Calculated properties

r2SCAN predicts that Tb2SiO4Se [Pbcm] (at 600 K) has a lattice thermal conductivity of 1.6 W/(m K), an isotopically pure lattice thermal conductivity of 1.6 W/(m K), a lattice thermal conductivity in 100 nm grains of 1.4 W/(m K), a lattice thermal diffusivity of 0.60 mm²/s, an isochoric heat capacity of 2.67 MJ/(m³ K) and a heat capacity weighted anharmonic linewidth percent of frequency of 3.5.